Simulation summary

We ran r²SCAN with HSE06 band edges on Sr3W2O9 in C2/c (remark: only lower bounds) and found that its E_C − E_F at the n-type dopability limit is -0.03 eV. We ran DFT (r2SCAN) on Fe₃Ir intermetallic in No. 194 and found that its largest local spin moment inside an integration sphere is 2.92 Bohr magnetons. When silver iridium iodide (AgIrI₄) in No. 12 is calculated with r²SCAN+rVV10, the effective mass of holes in the b direction is 0.37 m₀, the hole effective mass at 15° from the normal to the ab plane is 0.99 m₀ and the m_h at 15° to [100] is 1.9 m₀. When SrAg2GeS3Se in P21 is calculated with hybrid DFT (HSE06), the formation energy from the elements is -0.83 eV per atom. We ran vdW-DF3-opt2 on CdCl2-type NiCl₂ and found that its formation energy from the elements is -0.80 eV per atom. In experiments on it, the formation enthalpy is -75.5 kcal/mol (298 K). We ran HSE06+BSE on tetragonal SrHfO₃ (+1.5% equibiaxial strain in (110), other strain components zero) and found that its binding energy E_bind of the lowest momentum-direct exciton is 0.546 eV and its 589 nm refractive index with excitonic contributions included is 2.137. We ran DFT (r2SCAN) on lutetium tantalum oxide (Lu₂Ta₂O₇) in No. 227 (remark: has imaginary modes; may be too low, without LO-TO splitting) and found that its largest phonon frequency in the Brillouin zone is 724 1/cm. We ran r²SCAN+rVV10 on the tetragonal YSi₂(001)/tetragonal ZrSiS(001) interface and found that its ideal work of separation (W_sep) is 0.47 J/m², its smallest cross-interface atomic separation is 2.63 Å and its contact potential difference Φ(YSi₂) − Φ(ZrSiS) is -0.40 eV. When CdVCl4 in C2/m is calculated with r²SCAN+U+rVV10, the electron effective mass m_e* at 11° from c is 0.42 m₀, the m_e* along b is 0.43 m₀ and the electron mass in a direction 11° away from the perpendicular to the b–c plane is 0.68 m₀. When interstitial O in TmMoO4F in C2/m is calculated with r²SCAN with HSE06 band edges (remark: further charges may be stable; 4f levels left out), the (2+/1+) charge transition level above the VBM is 0.41 eV, the (2+/1+) charge transition level below the CBM is 4.80 eV, the (1+/0) charge transition level above the VBM is 1.24 eV, the (1+/0) charge transition level below the CBM is 3.98 eV, the (0/2−) charge transition level above the VBM is 3.08 eV and the (0/2−) charge transition level below the CBM is 2.14 eV. We ran r²SCAN+rVV10 on Sn2BiSb2 in R-3m and found that its real relative permittivity (n² − k²) at 633 nm is -39 and its ε″(633 nm) is 13. When AuTeO4 in C2/m is calculated with DFT (r2SCAN), the avg. Bader vol. (Au) is 20.3 Å3, the avg. Bader vol. (Te) is 8.9 Å3 and the avg. Bader vol. (O) is 12.0 Å3.